DFT results

Cu₂AgPO₄ in P-1, #2 was studied in r2SCAN+rVV10, where its cell volume (80 atoms) equals 934.4 Å³.
BiS₂ in C2/m, #12 was studied in MACE-MPA-0+D3(BJ) (machine-learned potential), where its cell volume equals 309.7 Å³ and its number of formula units Z equals 4.
GaFe₂Y₂ in Immm, #71 was studied in PBEsol, where its volume of the conventional unit cell (Z = 2) equals 179.2 Å³.
Within PET-OMat-S (machine-learned potential), Ba4Zn6TlGaSn8 in I-42m is found to have a unit cell volume (Z = 2) of 1102 Å³.
Co₂LaGe₂ in I4/mmm, #139 was studied in r²SCAN, where its cell volume V (Z = 2) equals 170.0 Å³.
Within r2SCAN+U, Mn₂As₂O₅ in C2, #5 is found to have a cell volume V (18 atoms) of 307.8 Å³.
Within PET-MAD-S 1.6 (machine-learned potential), ordered Nb₀.₅Ta₀.₅Si in P4/mmm, #123 is found to have a cell volume V of 66.83 Å³ and a number of atoms in the cell of 4.
β-MoB in Cmcm, #63 was studied in PBEsol, where its conventional cell volume (Z = 4) equals 81.31 Å³.
Within PET-OMat-S (machine-learned potential), ordered ZnSe₀.₇₅Te₀.₂₅ in Pmm2, #25 is found to have a conventional cell volume (8 atoms) of 200.4 Å³ and a volume per atom of 25.05 Å³.
rock-salt PbSe in Fm-3m, #225 was studied in r2SCAN+rVV10, where its cell volume equals 231.4 Å³ and its number of formula units Z equals 4.
W(PO4)N in Cmc21 was studied in r²SCAN, where its cell volume V equals 402.1 Å³, its number of formula units Z equals 4 and its volume per atom equals 14.36 Å³.
Within PBEsol, L12 Fe₃Pt in Pm-3m, #221 is found to have a unit cell volume (4 atoms) of 49.67 Å³ and a volume per atom of 12.42 Å³.
Within LDA, Ni6GeP2 in P-62c is found to have a volume of the conventional unit cell of 193.5 Å³, a number of atoms in the cell of 18 and a volume per atom of 10.75 Å³.
Ag₂Cd₃Pd₄ in Immm, #71 was studied in r²SCAN, where its volume of the unit cell (Z = 2) equals 304.2 Å³.
Al₂K₃As₃ in P2₁/m, #11 was studied in r2SCAN+rVV10, where its unit-cell volume equals 435.0 Å³ and its number of formula units Z equals 2.
Sn₂Pb₃S₄Se in R3m, #160 was studied in PET-OMAD-S (machine-learned potential), where its conventional cell volume (hexagonal axes) equals 761.6 Å³ and its number of formula units Z equals 3.